Within r2SCAN+rVV10 with HSE06 band edges, Te vacancy in Cd3ZnTe4 in I-42m (in the growth that favours it most) is found to have a formation energy ΔEf with the Fermi level at the center of the bandgap of 1.72 eV.